Calculated properties

layered lithium trititanate by r2SCAN meta-GGA => conventional cell volume 260.9 Å³, number of formula units Z 2, volume per atom 10.87 Å³
Ruddlesden–Popper Ba3Zr2O7 by rigid-ion Morse (force field) => conventional cell volume 386.5 Å³, number of atoms in the cell 24